Al2 Cu1 Li1 Se1 Te3 [P1] / CAM-B3LYP / cell volume V (Z = 1) 217.7 Å³
Cd1 Cu2 S2 Sn1 Te2 [Fmm2] / PBEsol / cell volume V (32 atoms) 795.9 Å³
Ca4Ag3Sn [Pmm2] / r²SCAN / cell volume V (Z = 1) 219.8 Å³ / volume per atom 27.48 Å³
Ba2ZrTiO6 [P4mm] / PBE / cell volume V 142.3 Å³ / number of atoms in the cell 10
Au1 In1 Ni1 Pd1 [Pmmm] / MS-B86bl / cell volume V (4 atoms) 61.76 Å³ / volume per atom 15.44 Å³
AgMgAuSn [F-43m] / r²SCAN / cell volume V (16 atoms) 307.9 Å³
cubic diamond (carbon) / rVV10 / cell volume V 45.92 Å³ / number of atoms in the cell 8 / volume per atom 5.740 Å³
Eu3S4 (trieuropium tetrasulfide) [I-43d] / rev-vdW-DF2 / cell volume V (28 atoms) 614.6 Å³ / volume per atom 21.95 Å³
BaSrTi2O6 (BST 50/50) [Fm-3m] / r2SCAN0 / cell volume V 484.0 Å³ / number of atoms in the cell 40
β-Al2TiO5 [Cmcm] / r2SCAN+rVV10 / cell volume V 322.9 Å³ / number of atoms in the cell 32
Ca1 Cs1 Hf1 Nb1 O6 [F-43m] / LDA / cell volume V 532.6 Å³ / number of atoms in the cell 40 / volume per atom 13.31 Å³
B2 Nb1 W2 [P4/mbm] / MS1 / cell volume V 117.6 Å³ / number of atoms in the cell 10